MnSbTe<sub>3</sub> (Pnma) was studied in r2SCAN+rVV10, where its saturation magnetic polarisation J<sub>s</sub> equals 0.32 T and its spin polarisation P(E<sub>F</sub>) equals 100 %.
LuMgNi<sub>9</sub>Y (R3m) was studied in hybrid DFT (HSE06), where its formation energy per atom equals -0.4 eV per atom.
Holes in YAgSe2 (P-421m) was studied in HSE06 + SOC, where its peak τ-scaled power factor σS²/τ at room temperature equals 6.1 ×10¹⁰ W/(m K² s), its peak τ-scaled power factor σS²/τ at 600 K equals 23 ×10¹⁰ W/(m K² s) and its peak τ-scaled power factor σS²/τ at 900 K equals 44 ×10¹⁰ W/(m K² s).
Rb2GdF5 (Pnma) was studied in DFT (r2SCAN), where its cell volume per atom equals 18 A^3/atom.
Ga<sub>2</sub>O<sub>6</sub>Sr<sub>3</sub> (P2<sub>1</sub>/c) (carriers: electrons) was studied in hybrid DFT (HSE06), where its HSE06 minimum same-k energy spacing from the lowest conduction band to the next near the conduction band minimum (up to 5 eV) equals 1.06 eV.
Within DFT (r2SCAN), AmLa<sub>3</sub>O<sub>7</sub> (Cmcm) is found to have a n(Am 5f) per atom summed over filled states of 5.8, a centre of gravity of the occupied Am 5f states with respect to the top of the valence band of -1.37 eV, a n(O 2p) per atom summed over filled states of 4.7 and a centre of gravity of the occupied O 2p states with respect to the top of the valence band of -2.28 eV.
Within DFT (r2SCAN), Fe<sub>2</sub>Pt<sub>5</sub>Rh<sub>2</sub> (Fmmm) is found to have a mean net atomic charge of Fe from Bader analysis of 0.95 e, a mean net atomic charge of Rh from Bader analysis of 0.03 e and a mean net atomic charge of Pt from Bader analysis of -0.39 e.
Within DFT (r2SCAN), BaCaSiO4 (No. 11) is found to have a pressure derivative of the band gap of 114 meV/GPa, a calculated volume deformation potential of the band gap a<sub>V</sub> of -7.17 eV, a calculated dE_g^dir/d ln V of -7.17 eV and a bulk modulus (K) of 62.8 GPa.
Within hybrid DFT (HSE06), Bi<sub>4</sub>N<sub>3</sub>PSr<sub>12</sub> (Im-3m) is found to have a calculated E<sub>g</sub> (with SOC) of 0.46 eV.
Sr2Rh2Zn15 (R-3m) was studied in DFT (r2SCAN), where its cell volume per atom equals 16 A^3/atom.
rock-salt YBi (Fm-3m) was studied in r2SCAN+D4, where its cell volume per atom equals 31 A^3/atom.
Within r2SCAN+D3(BJ), Br2ICl (C2/m) (-1.5% biaxial strain in the (001) plane) is found to have a wavenumber of the lowest-lying optical phonon at the Brillouin zone centre (negative if imaginary) of 35.45 1/cm.